When 1T-SnS2 is calculated with BEEF-vdW, the cell volume V is 76.61 Å³, the number of formula units Z is 1 and the volume per atom is 25.54 Å³.
When SrCuSeF (P4/nmm) is calculated with r²SCAN, the conventional cell volume is 145.1 Å³, the number of formula units Z is 2 and the volume per atom is 18.14 Å³.